Calculated properties

diamond-cubic Ge; SevenNet-0 (machine-learned potential); unit cell volume 190.2 Å³; number of atoms in the cell 8; volume per atom 23.77 Å³
Ni3Ta5Ba (space group C2/m); r²SCAN; conventional cell volume (Z = 16) 3119 Å³
Ti2CS (space group R3m); SCAN; conventional cell volume (hexagonal axes, Z = 3) 148.9 Å³
UPbNa2F8 (space group Pmmm); r2SCAN+U; volume of the conventional unit cell (Z = 1) 180.0 Å³
CaSiN2 (space group I-42d); LDA; conventional cell volume (16 atoms) 184.9 Å³; volume per atom 11.55 Å³
BaGe2Te3 (space group P-3m1); r²SCAN; unit cell volume 192.6 Å³; number of atoms in the cell 6; volume per atom 32.11 Å³
Zr3Au5 (space group P4/mmm); PET-OMat-S (machine-learned potential); cell volume V (8 atoms) 155.1 Å³
AgSrGe2 (space group Pnma); r²SCAN; unit-cell volume 370.2 Å³; number of atoms in the cell 16; volume per atom 23.14 Å³
SnZrO4 (space group P2/c); HSEsol; unit cell volume 142.6 Å³; number of formula units Z 2
Rb4ZnCdSiSn (space group Cm); r²SCAN; unit cell volume 611.8 Å³; number of atoms in the cell 16; volume per atom 38.24 Å³
Ga4SbAs3 (space group Cmc21); GFN1-xTB (tight binding); unit cell volume 808.1 Å³; number of formula units Z 4
Ni8PtFe3 (space group Pmmm); PET-OMat-S (machine-learned potential); unit-cell volume (12 atoms) 137.9 Å³; volume per atom 11.49 Å³
YSmO2Br2 (space group Imma); SevenNet-0 (machine-learned potential) (remark: doubtful: it relaxed to a cell whose proportions differ from the given one's by over 8%); unit cell volume (24 atoms) 570.7 Å³; volume per atom 23.78 Å³
YLaSbAs (space group R3m); PBEsol; unit cell volume (hexagonal axes) 341.4 Å³; number of formula units Z 3
trigonal Se (space group P3221); r²SCAN (remark: doubtful: it relaxed to a cell whose proportions differ from the given one's by over 8%); cell volume 87.76 Å³; number of atoms in the cell 3; volume per atom 29.25 Å³
C4H3N2O3PZn (space group P21/c); r2SCAN+rVV10; unit cell volume 586.9 Å³; number of atoms in the cell 56
AuSn (space group P6/mmm); TM; volume of the unit cell 140.3 Å³; number of formula units Z 3; volume per atom 23.39 Å³
double perovskite TaScBa2O6 (space group Fm-3m); PBEsol; volume of the unit cell (40 atoms) 549.5 Å³
NiAl (space group R-3m); PBE; unit cell volume (hexagonal axes, Z = 3) 75.69 Å³
Ti5PdSb2 (space group I4/mcm); PBE; unit cell volume (Z = 4) 576.0 Å³; volume per atom 18.00 Å³
PuSe (space group Pm-3m); MS0; volume of the conventional unit cell (2 atoms) 44.24 Å³; volume per atom 22.12 Å³
Li3NaF4 (space group R-3m); r²SCAN; unit cell volume (hexagonal axes) 214.8 Å³; number of atoms in the cell 24
delafossite ScCuO2 (space group R-3m); r²SCAN; conventional cell volume (hexagonal axes) 152.5 Å³; number of formula units Z 3
TlRb5Se4 (space group Pmmn); r2SCAN+rVV10; volume of the conventional unit cell (Z = 2) 850.4 Å³
YPrO2F2 (space group R3m); SevenNet-0 (machine-learned potential); volume of the unit cell (hexagonal axes) 262.6 Å³; number of atoms in the cell 18
Hf3InS6 (space group Cm); r2SCAN+rVV10; volume of the unit cell 508.6 Å³; number of atoms in the cell 20; volume per atom 25.43 Å³
Cd6TeSe5 (space group Cm); PET-OMat-S (machine-learned potential); unit cell volume (24 atoms) 742.1 Å³; volume per atom 30.92 Å³
Ba3SrPt4Te4 (space group C2/m); PET-MAD-S 1.6+D3(BJ) (machine-learned potential); unit-cell volume 673.3 Å³; number of atoms in the cell 24
Nb2HfSi2C5 (space group P3m1); vdW-DF2; volume of the conventional unit cell (Z = 1) 137.9 Å³
Zn4SSeTe2 (space group I-42m); r²SCAN; volume of the unit cell 395.1 Å³; number of formula units Z 2
Ni2PtAl3 (space group P3m1); r²SCAN; unit cell volume (6 atoms) 80.41 Å³; volume per atom 13.40 Å³
InScN2 (space group R-3m); MACE-MPA-0+D3(BJ) (machine-learned potential); volume of the conventional unit cell (hexagonal axes) 287.9 Å³; number of formula units Z 6; volume per atom 12.00 Å³